Compound	Symmetry	Case	Functional	Minimum optical phonon frequency ω_min at the Γ point (imaginary modes negative) [1/cm]
Fr4Na4Te3Se	I4mm	+3% uniaxial strain along [110]	DFT-HSE06	25.55
CuH4WNS4	No. 82	-	rVV10	-191.6
WSe3	No. 204	-2% biaxial strain parallel to (001)	DFT-r2SCAN	78.00
PtCl3I	No. 12	+2.4% biaxial strain parallel to (001), zero out-of-plane strain	rVV10	50.21